Calculated properties

r2SCAN meta-GGA gives a-FeB (atomic ratio Fe:B = 77:23) (remark: a learned potential made the glass) a density (d) of 7.304 g/cm³, an average atomic coordination of 12.14, a bond length averaged over all bonds of 2.453 Å and a formation energy of 0.016 eV per atom.